| Formula | Space group | Theory | E_above_hull [meV per atom] | E_coh [eV per atom] | D_calc [g/cm³] |
|---|---|---|---|---|---|
| KCu2H3P2O8F2 | C2/m | DFT (r2SCAN) | 5 | 4.43 | 3.32 |